We ran HSE06 with independent particles, at long wavelengths on SrLaFeO₄ in I4mm and found that its static-limit birefringence Δn(0) at the HSE06 independent-particle level is 0.001 and its independent-particle refractive index n(λ → ∞) from the HSE06 band structure is 2.05.